Calculated properties

We ran r²SCAN+rVV10 shifted to the HSE06 gap on kawazulite (Bi2Te2Se) and found that its RI at 589 nm (polarization ⊥ c) is 6.99 and its refractive index n_c at 589 nm is 5.86.
We ran r²SCAN+rVV10 shifted to the HSE06 gap on PbHCl3 (P-1) and found that its n(589 nm) at 34° from c is 1.89, its refractive index at 589 nm in a direction 39° from the a axis is 1.96 and its principal refractive index at 589 nm (30° from b) is 2.03.
We ran r²SCAN shifted to the HSE06 gap on CaMn2P2 (#139) and found that its RI at 589 nm (polarization ⊥ c) is 3.86 and its refractive index n_c at 589 nm is 4.02.
We ran r²SCAN+rVV10 shifted to the HSE06 gap on Cs4OBrF (P21/m) and found that its n(589 nm) at 32° from c is 1.75, its index of refraction for b-polarized light (589 nm) is 1.77 and its refractive index at 589 nm in a direction 40° from the a axis is 1.82.